Calculated properties

Crystal & Space group & System & Method & Average screening contribution to the Ni 2p3/2 shift [eV] \\
\hline
lithium nickel nitride LiNiN & No. 187 & element: Ni & DFT (r2SCAN) & -0.28 \\
SmNi2Sb2 & P4/nmm & - & DFT (r2SCAN) & -0.03 \\
NdNi4B & P6/mmm & - & DFT (r2SCAN) & -0.20 \\